Within r²SCAN+rVV10, Ca$_{5}$YWO$_{5}$NF$_{6}$ (#1) is found to have a total spin moment of 0.00 μB per formula unit.
CaGe$_{2}$O$_{3}$ (#62) was studied in HSE06+D3, where its magnetic moment equals 0.00 μB/formula unit.